Computed values

## Na2NbVO6 (#146)
r2SCAN, harmonic, at constant volume results
C_v (r2SCAN, harmonic, T = 298 K): 189 J/(mol K)

## B9O13Cl (#4)
r2SCAN+rVV10, harmonic, at constant volume results
C_v (r2SCAN, harmonic, T = 298 K): 267 J/(mol K)

## Hf3GeO8 (#121)
r2SCAN, harmonic, at constant volume results
C_v (r2SCAN, harmonic, T = 298 K): 220 J/(mol K)

## IrSbS (#29), element: Sb
r2SCAN, harmonic, at constant volume results
C_v (r2SCAN, harmonic, T = 298 K): 67.8 J/(mol K)

## PbSbO2I (#63), element: Sb
r2SCAN+rVV10, harmonic, at constant volume results
C_v (r2SCAN, harmonic, T = 298 K): 111.5 J/(mol K)

## LiCdSb (F-43m)
r2SCAN+rVV10, harmonic, at constant volume results
C_v (r2SCAN, harmonic, T = 298 K): 70.8 J/(mol K)

## ThAl2 (#191)
r2SCAN, harmonic, at constant volume results
C_v (r2SCAN, harmonic, T = 298 K): 67.8 J/(mol K)

## WNiB2 (#62), element: Ni
r2SCAN, harmonic, at constant volume results
C_v (r2SCAN, harmonic, T = 298 K): 72.0 J/(mol K)

## LaBiO2Te (I4mm)
r2SCAN+D4, harmonic, at constant volume results
C_v (r2SCAN, harmonic, T = 298 K): 112.5 J/(mol K)

## Ca2ScAsO6 (#148)
r2SCAN, harmonic, at constant volume results
C_v (r2SCAN, harmonic, T = 298 K): 190 J/(mol K)

## WTeO6 (#14), element: Te
r2SCAN, harmonic, at constant volume results
C_v (r2SCAN, harmonic, T = 298 K): 144.0 J/(mol K)

## Mo2N (#194)
r2SCAN, harmonic, at constant volume results
C_v (r2SCAN, harmonic, T = 298 K): 61.2 J/(mol K)
measured: Mo2N (phase not stated): heat capacity = 60.3 J/(mol K) (294 K, approximate value)

## Cs2PoI6 (#225), element: Cs
r2SCAN+rVV10, harmonic, at constant volume results
C_v (r2SCAN, harmonic, T = 298 K): 222.3 J/(mol K)

## RbAuTe (#194)
r2SCAN+rVV10, harmonic, at constant volume results
C_v (r2SCAN, harmonic, T = 298 K): 73.8 J/(mol K)

## Nb2O5 (C2/m)
r2SCAN+rVV10, harmonic, at constant volume results
C_v (r2SCAN, harmonic, T = 298 K): 129.5 J/(mol K)
measured: Nb2O5 (phase not stated): heat capacity = 133.5 J/(mol K)

## fluorite CaF2
r2SCAN, harmonic, at constant volume results
C_v (r2SCAN, harmonic, T = 298 K): 65.1 J/(mol K)
measured: heat capacity = 67.03 J/(mol K) (fluorite, 298 K)

## BaLa2O4 (Pnma), element: Ba
r2SCAN, harmonic, at constant volume results
C_v (r2SCAN, harmonic, T = 298 K): 155.4 J/(mol K)

## fluoroperovskite CsCaF3
r2SCAN, harmonic, at constant volume results
C_v (r2SCAN, harmonic, T = 298 K): 114.0 J/(mol K)

## double perovskite Sr2AlNbO6
r2SCAN, harmonic, at constant volume results
C_v (r2SCAN, harmonic, T = 298 K): 192 J/(mol K)

## LaRe4Ge2 (I41/amd), element: Ge
r2SCAN, harmonic, at constant volume results
C_v (r2SCAN, harmonic, T = 298 K): 165.2 J/(mol K)

## Ti2SnB (#166)
r2SCAN, harmonic, at constant volume results
C_v (r2SCAN, harmonic, T = 298 K): 81.2 J/(mol K)

## ReTe2 (#14), element: Te
r2SCAN+rVV10, harmonic, at constant volume results
C_v (r2SCAN, harmonic, T = 298 K): 71.1 J/(mol K)

## apatite-type Ba5(AsO4)3Cl
r2SCAN, harmonic, at constant volume results
C_v (r2SCAN, harmonic, T = 298 K): 418 J/(mol K)

## Na2Ni3S4 (#69), element: Na
r2SCAN, harmonic, at constant volume results
C_v (r2SCAN, harmonic, T = 298 K): 202.5 J/(mol K)

## SrBr2 (C2/m)
r2SCAN, harmonic, at constant volume results
C_v (r2SCAN, harmonic, T = 298 K): 73.2 J/(mol K)
measured: SrBr2 (P4/n): heat capacity = 18.01 cal/(mol K) (298 K)

## Rb2K2CdP2 (#166)
r2SCAN+rVV10, harmonic, at constant volume results
C_v (r2SCAN, harmonic, T = 298 K): 168.7 J/(mol K)

## NdTiNbO6 (#14)
r2SCAN, harmonic, at constant volume results
C_v (r2SCAN, harmonic, T = 298 K): 171.0 J/(mol K)

## CoNiBe3 (I4mm), element: Ni
r2SCAN, harmonic, at constant volume results
C_v (r2SCAN, harmonic, T = 298 K): 91.5 J/(mol K)

## Pd3Ge (#140)
r2SCAN, harmonic, at constant volume results
C_v (r2SCAN, harmonic, T = 298 K): 95.6 J/(mol K)

## K2Na2BaSb2 (#166), element: Ba
r2SCAN+rVV10, harmonic, at constant volume results
C_v (r2SCAN, harmonic, T = 298 K): 170.1 J/(mol K)

## Al2O3 (Cmc21)
r2SCAN, harmonic, at constant volume results
C_v (r2SCAN, harmonic, T = 298 K): 79.5 J/(mol K)
measured: Al2O3 (α, sapphire, R-3c): heat capacity = 77.5 J/(mol K) (single crystal, 291 K)

## BaMgSi (#62)
r2SCAN, harmonic, at constant volume results
C_v (r2SCAN, harmonic, T = 298 K): 70.5 J/(mol K)